DFT results

| Formula | Space group | Case | Theory | Remark | Result |
|---|---|---|---|---|---|
| MnNi₂Zn₄ | No. 166 | - | GAM | - | DOS near EF (about ±0.2 eV) 0.460 states/eV per atom; electron spin polarization in an energy window around EF -22.23 %; largest atomic spin magnetic moment 3.925 μB |
| Ba₇AuBi₂O₂ | No. 139 | - | r2SCAN+rVV10 | - | largest on-site spin moment (sphere-integrated) 0.35 μB |
| YPd₂AlGa₂ | No. 164 | cell parameters taken from YPd₂ZnGa₂ | PBEsol | - | basal-plane ρe-ph at 300 K 27.45 μΩ cm; c-axis ρe-ph at 300 K 37.66 μΩ cm; e-ph coupling constant 0.689; electronic mean free path at T = 300 K 4.197 nm |
| Pb₄O(PO₄)₂ | No. 14 | - | r2SCAN | - | NN P–O separation 1.52 Å; NN Pb–O separation 2.24 Å |
| amorphous hafnium silicon oxynitride (Si/(Hf+Si) = 0.5, N/(N+O) = 0.5) | - | - | r2SCAN+rVV10 | a learned potential made the glass | Cahill–Pohl κ_min at 300 K 1.1 W/(m·K); Cahill minimum lattice thermal conductivity κ_min at high temperature 1.2 W/(m·K); P-wave velocity VP 5.57 km/s; shear wave speed 2.99 km/s |
| C₁₁H₁₅ClN₂O₂ | No. 11 | - | r2SCAN+rVV10 | - | E_hull 282 meV/atom; crystal binding energy relative to isolated atoms 4.55 eV atom⁻¹; density 1.48 g/cm3 |
| GeBi₂Te₄/In2Se3-down bilayer | - | - | r2SCAN+rVV10 | - | interfacial binding energy (Eb) 13.0 meV/Å^2; interface spacing 3.59 Å; interface dipole Δ 0.000237 eV |
| V4CrIr | Cmmm | - | r2SCAN | - | elastic tensor component C44 104 GPa; elastic tensor component C55 133 GPa; elastic tensor component C66 107 GPa |
| InTiSbO₆ | No. 163 | holes | r2SCAN with spin–orbit coupling | The holes are so heavy that they may hop rather than move in bands, which the calculation assumes | S at carrier concentration 1e+18 cm⁻³ and T = 300 K 824 μV K⁻¹; S at carrier concentration 1e+19 cm⁻³ and T = 300 K 626 μV K⁻¹; S at carrier concentration 1e+20 cm⁻³ and T = 300 K 427 μV K⁻¹; S at carrier concentration 1e+21 cm⁻³ and T = 300 K 230 μV K⁻¹ |
| Mg₂PdCu₃ | No. 166 | - | EAM (force field) | - | elastic constant C44 34.94 GPa; polycrystalline Poisson's ratio ν (Hill average) 0.348; longitudinal sound velocity vl (polycrystalline) 5.019 km/s; polycrystalline transverse sound velocity 2.425 km/s; elastic-constant Debye temperature TD 324.0 K |
| C₁₄H₁₂Cl₆Si₂ | No. 2 | under biaxial strain of +1.5% in the (001) plane, other dimensions fixed | rVV10 | doubtful | hole conductivity effective mass (directional harmonic mean) 5.191 mₑ |
| Na₇Co₂O₆ | No. 15 | - | r2SCANh | - | calculated bandgap energy 0.00 eV |